Formula	Space group	Functional	Energy gain upon hole self-trapping [eV]	Self-trapped hole level depth [eV]
hexagonal CsInO2	P63/mmc, No. 194	r2SCAN+rVV10	0.36	1.19
Ca2P2O7	P21/c	r²SCAN	1.12	2.66
calcite-type ScBO3	-	r²SCAN	0.74	2.01
rhombohedral KSbF6	R-3, No. 148	r²SCAN	1.65	4.48
hexagonal CsScO2	P63/mmc, No. 194	r2SCAN+rVV10	0.23	1.23